1. Ba2Sr6Pt in Fm-3m, No. 225: r²SCAN nearest-neighbour bond length d(Sr–Pt) 2.99 Å, nearest-neighbour bond length d(Ba–Sr) 4.37 Å
2. SrCaNF in R3m, No. 160, Nd replacing Ca: r2SCAN with HSE06 band edges no-phonon line energy for hole trapping by the defect in charge state 0 2.64 eV, reorganization energy for hole capture by the q = 0 defect 0.82 eV, average phonon energy ⟨ħω⟩ for hole trapping at a defect of charge 0 39 meV, HR factor S, lower limit (h⁺ capture, charge state 0) 21.2, classical NMP hole-capture barrier (initial charge state 0) 1.01 eV, peak photon energy emitted if hole capture by the 0 charge state is radiative 1.82 eV
3. MgIr2Ge in Fm-3m, No. 225: r²SCAN DOS at the Fermi level 0.26 per eV per atom
4. Sc4Ag3Au in P4/mmm, No. 123: r²SCAN theoretical electronic band gap 0.00 eV